Simulation summary

| Formula | Symmetry | Method | Result |
|---|---|---|---|
| SnGe2SiO8 | #10 | r²SCAN | unit cell volume (12 atoms) 115.4 Å³ |
| Cs2HAuCl6 | I4/mmm | PET-OMat-S (machine-learned potential) | unit cell volume 628.3 Å³; number of atoms in the cell 20 |
| Ti3MoN5 | #82 | r²SCAN | unit cell volume (72 atoms) 735.1 Å³; volume per atom 10.21 Å³ |
| calcium metavanadate | #123 | HSE06 | volume of the unit cell (9 atoms) 100.2 Å³ |